## hexagonal close-packed Mg, P = 0.5 GPa
WC results
average Fermi velocity: 10.34 10⁵ m/s

## CsCl-type LiAg
GGA-PBEsol results
remark: doubtful
average Fermi velocity: 8.723 10⁵ m/s